Compound	Space group	Method	Remark	net magnetic moment μ [μ_B/atom]
CoBr2	P-3m1	rev-vdW-DF2	in its own antiferromagnetic order	0.00